Simulation summary

gallium trifluoride (R-3c) (gap: HSE06, wavelength: 589, thickness: 500) was studied in r2SCAN with independent particles and HSE06's gap, where absorption reaches 1 per μm (remark: by direct transitions alone, 0.26 eV above the indirect gap), where its photon energy at which absorption reaches 1 per μm equals 8.01 eV.

Within r2SCAN with independent particles and HSE06's gap, where absorption reaches 1 per μm, RbInClF3 (Cmcm) (remark: 0.42 eV above the gap) is found to have a photon energy at which absorption reaches 1 per μm of 5.75 eV.

CdAlSbS (R3m) was studied in r2SCAN+rVV10 with independent particles and HSE06's gap, where absorption reaches 1 per μm (remark: 1.01 eV above the gap), where its photon energy at which absorption reaches 1 per μm equals 2.06 eV.

Within r2SCAN+rVV10 with independent particles and r2SCAN+rVV10's gap, where absorption reaches 1 per μm, rhombohedral indium zinc sulfide is found to have a photon energy at which absorption reaches 1 per μm of 1.22 eV.